| Compound | Space group | Functional | Energy above hull [meV/atom] | Cohesive energy [eV/atom] | States at Fermi level [per eV per atom] | Unenhanced Sommerfeld coefficient [mJ/(mol K²)] | Density [g/cm³] |
|---|---|---|---|---|---|---|---|
| SrY3In4 | P4/mmm | r²SCAN | 48 | 3.53 | 0.51 | 9.52 | 6.06 |